Compound  Method  Remark  Result
Fd-3m YRh2(110) on Cmcm VB(010)  r²SCAN+rVV10  -  work of separation W_sep 4.67 J/m2; minimum interfacial distance 2.23 Å; Φ(film) − Φ(substrate) 0.205 eV
Sc5Ge3 (10-11) [P6_3/mcm]/TiGe2 (111) [Fddd] stack  r²SCAN+rVV10  -  work of separation W_sep 2.51 J/m2; minimum interfacial distance 2.46 Å; Φ(film) − Φ(substrate) -1.13 eV
Fm-3m VN(100) on P4/nmm LaOF(001)  r²SCAN+rVV10  this method failed a lab check: work of separation  work of separation W_sep 0.99 J/m2
P4/nmm CuMnAs(110) on P63mc AlN(0001)A  r²SCAN+rVV10  this method failed a lab check: work of separation  work of separation W_sep 2.09 J/m2